compound, symmetry, system, functional, remark, result
W3MoO12, Pmmm, "+1.6% biaxial strain in the (010) plane, other dimensions held", HSE06@PBE, -, calculated band gap 1.9 eV
Yb2AmSbO6, "P21/c, No. 14", -, r2SCAN, -, Yb spin moment magnitude (with SOC) 0.22 Bohr magnetons; Am spin moment magnitude (with SOC) 5.59 Bohr magnetons; total spin magnetic moment with spin-orbit coupling 6.04 μB per formula unit
ordered Cd0.125Zn0.875Se, "F-43m, No. 216", point defect Pr_Cd, r²SCAN with HSE06 band edges, further charges may be stable; 4f levels left out, (+/0) defect level above the top of the valence band 2.19 eV; (+/0) defect level below the bottom of the conduction band 0.02 eV
Ti4MnSe8, "F-43m, No. 216", "(001) facet, 5.2 Å film", PBEsol+DMFT, -, largest persistent d-electron local moment in the paramagnet 4.377 Bohr magnetons; maximum short-time (τ = 0) d-shell moment 4.434 Bohr magnetons
Ba2ScPd3As4, "P-4m2, No. 115", -, r2SCAN, -, ε_2 at 0.5 eV excluding the intraband (Drude) term 55; ε_2 at 0.75 eV excluding the intraband (Drude) term 20; ε_2 at 1 eV excluding the intraband (Drude) term 11; ε_2 at 1.25 eV excluding the intraband (Drude) term 8.6; ε_2 at 1.5 eV excluding the intraband (Drude) term 7.2; ε_2 at 2 eV excluding the intraband (Drude) term 8.5
W2OF8, C2/m, "+3.6% biaxial strain in the (001) plane, other dimensions held", HSE06, -, calculated min. direct gap 1.203 eV
Rb3K3TeS2Se3, "R3, No. 146", -1.5% uniaxial strain along [1-100], r2SCAN, -, calculated min. direct gap 1.399 eV
GeAs, R3m, -, HSE06, -, calculated monolayer bandgap E_g 1.95 eV
monoclinic dysprosium sesquioxide, -, "point defect Li_i, in the growth that favours it most", r²SCAN with HSE06 band edges, further charges may be stable, charge-state +1 formation energy (E_F at the VB maximum) -3.27 eV
CaZrTi2O7, P-1, -, r²SCAN+SOC, -, valence-band spin splitting Δ_v 0.00 meV; linear-in-k valence-band spin-splitting parameter 0.00 eV Å; conduction-electron spin splitting 0.00 meV; SOC-induced spin-splitting parameter α (conduction band) 0.00 eV Å
Ti5MnIr4, P4/mmm, -, r2SCAN, -, λ at the reflectance dip 720 nm; reflectance at the dip 53 %
Zn3SeTe2, "I-4m2, No. 119", -, PET-MAD-S 1.6 (machine-learned potential), -, volume per atom 27 Å³ per atom
TaNb2Co9, R-3m, "(0001) surface, 18.5 Å film", PBEsol, -, E_vac − E_F 4.9 eV
BaHgIn3, I4mm, -, r2SCAN, -, ε_2 at 3 eV excluding the intraband (Drude) term 13; ε_2 at 5 eV excluding the intraband (Drude) term 4.0
ZrPd8Al2, "C2/m, No. 12", -, r2SCAN, -, ρλ along the worst axis 20.1 ×10⁻¹⁶ Ω m²
scheelite lanthanum orthoniobate, -, point defect V_O, r²SCAN with HSE06 band edges, -, number of unpaired spins in charge state +2 0.00; number of unpaired spins in charge state +1 1; number of unpaired spins in charge state 0 0.00; number of unpaired spins in charge state -1 1